Simulation summary

At the DFT-r2SCAN level, SrPtAl2 (Cmcm) shows a calculated energy gap including spin-orbit interaction of 0.00 eV. At the PBEsol+DMFT level, the (110) surface of CrCo5Al4 (P4/mmm) (4.0 Å film) shows a calculated E_g of 0.00 eV. According to r2SCAN+SOC, SrNiRuAs2 (I-4m2) has a local orbital moment on Ru for spin quantisation along the c axis of -0.014 μ_B, a Ni orbital moment for magnetization along the a axis of 0.003 μ_B and a Ru orbital moment for magnetization along the a axis of -0.002 μ_B. At the r2SCAN+rVV10 level, amorphous 61.4SiO2-20.5B2O3-18.1GeO2 (mol%) (remark: a learned potential made the glass; the cells have voids) shows a harmonic specific heat at 100 K of 0.270 J g⁻¹ K⁻¹, a harmonic specific heat at 150 K of 0.405 J g⁻¹ K⁻¹, a harmonic specific heat at 200 K of 0.520 J g⁻¹ K⁻¹, a harmonic specific heat at 250 K of 0.618 J g⁻¹ K⁻¹, a harmonic specific heat at 300 K of 0.703 J g⁻¹ K⁻¹ and a harmonic specific heat at 400 K of 0.835 J g⁻¹ K⁻¹.